First-principles data

Calculations on Zr$_{5}$TiN$_{5}$ [C2/m, no. 12] with PET-OMAD-S (machine-learned potential) yield a volume of the conventional unit cell of 273.1 Å³ and a number of atoms in the cell of 22.